Computed values

| crystal | method | minimum atom–atom distance between film and substrate [Å] | dipole potential step across the interface [eV] |
|---|---|---|---|
| P42/mnm RuO2(101) on P63/mmc MoSe2(0001) | r²SCAN+rVV10 | 2.88 | 0.26 |